{"formula": "NaMgCrF6", "sg": "P-31c", "xc": "r2SCAN+U shifted to the HSE06 gap", "ordinary refractive index at 589 nm": 1.44, "refractive index along the c axis at 589 nm": 1.42}
{"formula": "tetragonal CaSb3O4Br3", "sg": "I4mm, No. 107", "xc": "r2SCAN+rVV10", "in-plane (ab) hole effective mass [m_0]": 1.1}
{"formula": "CuAl2", "sg": "I4/mmm", "xc": "DFT (r2SCAN)", "Cu 3d PDOS per atom integrated over occupied states": 9.7, "normalized first moment of the occupied Cu 3d projected density of states about E_F [eV]": -4.02, "Al 3p PDOS per atom integrated over occupied states": 2.3, "normalized first moment of the occupied Al 3p projected density of states about E_F [eV]": -4.52}
{"formula": "orthorhombic CsLuCoSe3", "sg": "Cmcm, No. 63", "xc": "r2SCAN+rVV10", "Cs 5p PDOS per atom integrated over occupied states": 6.0, "VBM-referenced center of mass of the occupied Cs 5p partial DOS [eV]": -8.32, "Lu 5d PDOS per atom integrated over occupied states": 2.0, "Lu 4f PDOS per atom integrated over occupied states": 14, "VBM-referenced center of mass of the occupied Lu 4f partial DOS [eV]": -4.46, "Co 3d PDOS per atom integrated over occupied states": 7.5}